Calculated properties

* Rb3BeF5 in I4/mcm, no. 140: r2SCAN meta-GGA unit-cell volume 621.4 Å³, number of formula units Z 4
* Ru in Fm-3m: DFT (PBEsol) volume of the conventional unit cell (4 atoms) 53.42 Å³, volume per atom 13.36 Å³
* WCo2Zn in P4/mmm, no. 123: DFT (PBEsol) conventional cell volume (4 atoms) 48.10 Å³
* Pr2Ti2O7 in Fd-3m, no. 227: HSE06 hybrid DFT volume of the conventional unit cell (Z = 8) 1108 Å³, volume per atom 12.59 Å³
* Pt3Cd2Ge in R-3m, no. 166: r2SCAN meta-GGA volume of the unit cell (hexagonal axes, 18 atoms) 309.1 Å³
* Lu2Mg3Co2 in Cmmm: r2SCAN meta-GGA volume of the conventional unit cell (Z = 2) 295.0 Å³
* HfCr4Al3 in P4/mmm, no. 123: DFT (PBEsol) unit cell volume (8 atoms) 114.7 Å³, volume per atom 14.34 Å³
* CsScO2 in R-3m, no. 166: r²SCAN+rVV10 unit cell volume (hexagonal axes, Z = 3) 191.3 Å³
* Zr3Po3Cl14 in P1, no. 1: HSE06+D3 conventional cell volume 599.2 Å³, number of formula units Z 1, volume per atom 29.96 Å³
* TiNiSi-type MnCoGe: r2SCAN meta-GGA cell volume V 155.6 Å³, number of atoms in the cell 12
* BaPdO3 in P6_3mc, no. 186: r2SCAN meta-GGA unit cell volume (10 atoms) 151.0 Å³
* Sc3InS6 in R3, no. 146: r²SCAN+rVV10+SOC unit-cell volume (hexagonal axes, Z = 3) 637.8 Å³
* NiPtS2 in C2/m: r²SCAN+rVV10 cell volume 127.4 Å³, number of formula units Z 2
* Cd3Al2Se6 in R3, no. 146: DFT (PBEsol) unit cell volume (hexagonal axes) 888.6 Å³, number of formula units Z 3
* vonsenite (Fe3O2(BO3)): r²SCAN+U cell volume 360.7 Å³, number of formula units Z 4
* ScRhAl in P-62m, no. 189: r2SCAN meta-GGA unit cell volume 152.6 Å³, number of atoms in the cell 9
* SrAuN in C2/m, no. 12: r²SCAN+rVV10 unit cell volume (Z = 4) 256.4 Å³
* α-RbN3 in I4/mcm, no. 140: r²SCAN+D3(BJ)-ATM unit-cell volume 292.6 Å³, number of atoms in the cell 16
* Cu2SiTe3 in Cc, no. 9: DFT (PBEsol) unit cell volume 613.2 Å³, number of formula units Z 4, volume per atom 25.55 Å³
* Ni6PtPd in Fm-3m, no. 225: DFT (PBEsol) volume of the conventional unit cell (Z = 4) 370.7 Å³
* BaNb3O8 in C2/m, no. 12: PET-OMat-S (machine-learned potential) cell volume V 444.6 Å³, number of formula units Z 2
* ε-TiO: rSCAN unit-cell volume (6 atoms) 61.65 Å³, volume per atom 10.27 Å³
* Y2MnGa8 in P4/mmm, no. 123: r2SCAN meta-GGA unit cell volume 203.3 Å³, number of atoms in the cell 11, volume per atom 18.48 Å³
* Sc3ZnC in Cmcm, no. 63: vdW-DF3-opt2 unit cell volume 351.4 Å³, number of formula units Z 4, volume per atom 17.57 Å³
* WMo3S6Se2 in P-6m2, no. 187: GFN1-xTB (tight binding) (remark: doubtful: it relaxed to a cell whose proportions differ from the given one's by over 8%) unit-cell volume 216.7 Å³, number of formula units Z 1
* SrNiRuSi2 in F222, no. 22: vdW-DF3-opt2 volume of the unit cell 343.0 Å³, number of formula units Z 4
* Ti3MoC2As2 in P3m1: r2SCAN meta-GGA conventional cell volume 105.5 Å³, number of atoms in the cell 8
* Hf4N2AsSb in P-6m2, no. 187: mBEEF volume of the conventional unit cell 124.3 Å³, number of formula units Z 1, volume per atom 15.54 Å³
* Au2ZnSnO4 in P-3m1, no. 164: MACE-MPA-0 (machine-learned potential) unit cell volume (Z = 1) 116.5 Å³
* W4BC in P2/c, no. 13: CHGNet 0.3.0 (machine-learned potential) conventional cell volume 156.5 Å³, number of formula units Z 2
* InBNSb in P3m1, no. 156: DFT-LDA volume of the unit cell 128.6 Å³, number of atoms in the cell 8
* VRh8 in I4/mmm: r²SCAN+SOC unit cell volume (Z = 2) 245.0 Å³